Calculated properties

Crystal  Space group  System  Functional  Remark  Result
Y2AuGa3  P3m1  -  r²SCAN  -  volume per atom 20.7 Å³ per atom
Ba2Ag7In  P-4m2  -  r²SCAN  -  NN Ag–Ag separation 2.74 angstrom; distance between the nearest silver and indium atoms 2.81 angstrom; distance between the nearest barium and silver atoms 3.56 angstrom
CrTiSbO6  P42nm  -  r2SCAN+DMFT at 600 K with no U on the anions, paramagnetic, at long wavelengths  -  long-wavelength refractive index from DMFT 2.357
Ca2SeS  P4/mmm  at 600 K  r²SCAN  -  phonon thermal conductivity (κph) 5.7 W/m-K; lattice thermal conductivity κ_pure of isotopically pure material 5.8 W/m-K; lattice contribution to the thermal conductivity with 100 nm grains 3.9 W/m-K; phononic thermal diffusivity 3.5 mm²/s; ρc_v 1.65 MJ/(m³ K); mode-heat-capacity-weighted average anharmonic linewidth as a percentage of frequency 2.8
Cu2InAlS4  I-42m, No. 121  Mg_Cu defect  r2SCAN with HSE06 band edges  -  donor level (0/+) above Ev 1.73 eV; donor ionization energy (0/+) 0.03 eV
AgZnGaSe3  Cm, No. 8  electron carriers  r2SCAN+SOC  The undoped crystal's own electrons and holes change the coefficient by 10 μV/K or more up to 10¹⁸ per cm³ at 900 K, and the second set's often at heavier doping and lower temperature too. Those values hang on the gap, and on giving electrons and holes the same relaxation time. r2SCAN usually makes a gap too narrow. HSE06 gives these bands a gap of 1.14 eV  max. power factor/τ (T = 300 K) 1.3 ×10¹⁰ W/(m K² s); max. power factor/τ (T = 600 K) 3.5 ×10¹⁰ W/(m K² s); max. power factor/τ (T = 900 K) 7.0 ×10¹⁰ W/(m K² s)
Rb3Pa2UN6  C2/m, No. 12  -  r²SCAN  -  hole effective density of states (Nv) at room temperature 1.5e+21 cm^-3; ΔE to next VB (same spin) 1.13 eV; depth of the opposite-spin valence-band top below the VBM 1.12 eV
GeSiCl  P-3m1, No. 164  -  r2SCAN+rVV10  -  conduction-band effective mass 0.33 m0